DFT results

compound; space group; method; result
Ca3CdF8; Pm-3m; PBE+D3; "unit cell volume 165.2 Å³; number of atoms in the cell 12; volume per atom 13.77 Å³"
AuAlZr2O6; Pmm2; SevenNet-0 (machine-learned potential); "unit cell volume 151.2 Å³; number of atoms in the cell 10"
tetragonal YNbCo4B4; P4/mmm, #123; DFT-r2SCAN; "unit cell volume 106.2 Å³; number of atoms in the cell 10"
orthorhombic CsCoHfO4; Imm2, #44; PBE+U; "cell volume V (Z = 4) 601.4 Å³; volume per atom 21.48 Å³"